Simulation summary

compound	functional	remark	result
Cmc21 MoP2 (111)/Pnma Sb2S3 (100) stack, lattice match 2	r2SCAN+rVV10	this method failed a lab check: work of separation	work of separation 0.517 J/m²
I-42d AgGaTe2 (103)/P63/mmc MoS2 (0001) stack	r2SCAN+rVV10	-	work of separation 0.25 J/m²; shortest distance across 2.65 Å; interface dipole 0.16 eV
Pbcn W2C (101)/Imma BaAg2 (011) stack	r2SCAN+rVV10	-	work of separation 2.20 J/m²; shortest distance across 2.41 Å; contact potential 1.98 eV
P4mm BaTiO3 (100)/Pnma AlO2H (100) stack	r2SCAN+rVV10	-	work of separation 0.882 J/m²; shortest distance across 1.92 Å; interface dipole 0.662 eV
Ir (001)/Pb-terminated PbTiO3 (100) (tetragonal perovskite type) interface	r2SCAN+rVV10	this method failed a lab check: a work of adhesion's change between two substrates	work of separation 1.23 J/m²; work of adhesion (at most twice the metal's surface energy) 1.23 J/m²; contact angle 131 degrees
R-3 Te4O9 (0001)/P-3m1 SrMg2N2 (0001) stack	r2SCAN+rVV10	-	work of separation 1.07 J/m²; shortest distance across 2.02 Å; interface dipole 1.20 eV
P-3m1 MgBe2N2 (0001)/R-3 MgTiO3 (0001) stack	r2SCAN+rVV10	-	work of separation 1.46 J/m²; shortest distance across 2.01 Å; interface dipole 2.25 eV
P4/mbm YB4(100) on Pnma PbBi2S4(100)	r2SCAN+rVV10	this method failed a lab check: work of separation	work of separation 2.23 J/m²